DFT results

| Crystal | Symmetry | expt. | Functional | Result |
|---|---|---|---|---|
| C3Cr2V2 | C2/m | - | DFT (r2SCAN) | E_above_hull 37 meV/atom; energy of cohesion 5.91 eV per atom; density of states at the Fermi level 0.64 per eV per atom; bare linear specific-heat coefficient γb 10.50 mJ/(mol K²); crystallographic density Dx 5.84 g/cc |
| NiSc3Si2 | Pnma | - | DFT (r2SCAN) | E_above_hull 28 meV/atom; energy of cohesion 5.14 eV per atom; density of states at the Fermi level 0.52 per eV per atom; bare linear specific-heat coefficient γb 7.32 mJ/(mol K²); crystallographic density Dx 3.82 g/cc |
| Ge3Ho3Ru2 | Cmcm | - | DFT (r2SCAN) | E_above_hull 12 meV/atom; density of states at the Fermi level 0.37 per eV per atom; bare linear specific-heat coefficient γb 7.04 mJ/(mol K²); crystallographic density Dx 9.65 g/cc |
| Nb3VGa2C2 | P3m1 | - | DFT (r2SCAN) | E_above_hull 23 meV/atom; energy of cohesion 6.19 eV per atom; density of states at the Fermi level 0.46 per eV per atom; bare linear specific-heat coefficient γb 8.64 mJ/(mol K²); crystallographic density Dx 7.41 g/cc |
| B4MoTh | Cmmm | density 9.05 g/cm³ (X-ray density, X-ray diffraction) | DFT (r2SCAN) | E_above_hull 0.0 meV/atom; energy of cohesion 6.66 eV per atom; density of states at the Fermi level 0.33 per eV per atom; bare linear specific-heat coefficient γb 4.62 mJ/(mol K²); crystallographic density Dx 9.02 g/cc; formation enthalpy with spin-orbit coupling -0.601 eV per atom |
| CuGa2SrZn | I-4m2 | - | DFT (r2SCAN) | E_above_hull 48 meV/atom; energy of cohesion 2.93 eV per atom; density of states at the Fermi level 0.43 per eV per atom; bare linear specific-heat coefficient γb 5.05 mJ/(mol K²); crystallographic density Dx 6.05 g/cc |
| CaGaPdZn2 | Imm2 | - | DFT (r2SCAN) | E_above_hull 75 meV/atom; energy of cohesion 2.87 eV per atom; density of states at the Fermi level 0.41 per eV per atom; bare linear specific-heat coefficient γb 4.90 mJ/(mol K²); crystallographic density Dx 6.15 g/cc |
| Nb2Mn3Ge | R-3m | - | DFT (r2SCAN) | E_above_hull 35 meV/atom; energy of cohesion 4.63 eV per atom; density of states at the Fermi level 0.37 per eV per atom; bare linear specific-heat coefficient γb 5.22 mJ/(mol K²); crystallographic density Dx 7.95 g/cc |
| AuPd9V2 | P4/mmm | - | DFT (r2SCAN) | E_above_hull 0.0 meV/atom; energy of cohesion 4.37 eV per atom; density of states at the Fermi level 0.89 per eV per atom; bare linear specific-heat coefficient γb 25.2 mJ/(mol K²); crystallographic density Dx 11.7 g/cc; formation enthalpy with spin-orbit coupling -0.233 eV per atom |
| Co5Hf6Ir | Immm | - | DFT (r2SCAN) | E_above_hull 0.0 meV/atom; energy of cohesion 6.28 eV per atom; density of states at the Fermi level 0.42 per eV per atom; bare linear specific-heat coefficient γb 11.8 mJ/(mol K²); crystallographic density Dx 13.28 g/cc; formation enthalpy with spin-orbit coupling -0.542 eV per atom |
| CoIrRu4 | Amm2 | - | DFT (r2SCAN) | E_above_hull 87 meV/atom; energy of cohesion 6.12 eV per atom; density of states at the Fermi level 0.85 per eV per atom; bare linear specific-heat coefficient γb 11.94 mJ/(mol K²); crystallographic density Dx 13.71 g/cc; formation enthalpy with spin-orbit coupling 0.045 eV per atom |
| N4YZr3 | Pm-3m | - | DFT (r2SCAN) | E_above_hull 51 meV/atom; energy of cohesion 6.96 eV per atom; density of states at the Fermi level 0.28 per eV per atom; bare linear specific-heat coefficient γb 5.20 mJ/(mol K²); crystallographic density Dx 6.90 g/cc |
| CaTe2Y | R-3m | - | r2SCAN+rVV10 | E_above_hull 29 meV/atom; energy of cohesion 4.62 eV per atom; density of states at the Fermi level 0.42 per eV per atom; bare linear specific-heat coefficient γb 3.92 mJ/(mol K²); crystallographic density Dx 5.30 g/cc; formation enthalpy with spin-orbit coupling -1.714 eV per atom |
| GeTa2 | I4/mcm | - | DFT (r2SCAN) | E_above_hull 59 meV/atom; energy of cohesion 6.93 eV per atom; density of states at the Fermi level 0.59 per eV per atom; bare linear specific-heat coefficient γb 4.14 mJ/(mol K²); crystallographic density Dx 14.37 g/cc; formation enthalpy with spin-orbit coupling -0.351 eV per atom |
| GaMn4V | C2/m | - | DFT (r2SCAN) | E_above_hull 17 meV/atom; energy of cohesion 3.59 eV per atom; density of states at the Fermi level 0.47 per eV per atom; bare linear specific-heat coefficient γb 6.60 mJ/(mol K²); crystallographic density Dx 6.58 g/cc |
| AlCMo2 MAX phase | - | - | DFT (r2SCAN) | E_above_hull 65 meV/atom; energy of cohesion 5.79 eV per atom; density of states at the Fermi level 0.43 per eV per atom; bare linear specific-heat coefficient γb 4.04 mJ/(mol K²); crystallographic density Dx 7.26 g/cc |